[r²SCAN] Sc5Ta2B13 (Cmcm): net magnetic moment per f.u. = 0.00 Bohr magnetons
[r²SCAN] Ga2CaAs2 (R-3m): net magnetic moment per f.u. = 0.00 Bohr magnetons
[r²SCAN] Cs2SiSe4 (C2/m): net magnetic moment per f.u. = 0.00 Bohr magnetons
[r2SCAN+rVV10] TlCs3F4 (I4/mmm): net magnetic moment per f.u. = 0.00 Bohr magnetons
[r²SCAN] ZnKP (P63/mmc): net magnetic moment per f.u. = 0.00 Bohr magnetons
[SCAN] NbFeBa2O6 (P4/mmm) (remark: not the ground state): net magnetic moment per f.u. = 4.75 Bohr magnetons
[r²SCAN] Rh8ScHoB8 (P-4m2) (remark: 4f moments left out): net magnetic moment per f.u. = 0.00 Bohr magnetons
[r²SCAN] TaMg2N3 (Cmc21): net magnetic moment per f.u. = 0.00 Bohr magnetons
[r²SCAN] VBiO4 (P21/c): net magnetic moment per f.u. = 0.00 Bohr magnetons
[r²SCAN] Fe2YLaSi2 (P4/nmm): net magnetic moment per f.u. = 0.00 Bohr magnetons
[r²SCAN] VRb3O4 (I-42m): net magnetic moment per f.u. = 0.00 Bohr magnetons
[r²SCAN] Cu3PdLa4 (Pmm2) (remark: the magnetic order is undecided): net magnetic moment per f.u. = 0.27 Bohr magnetons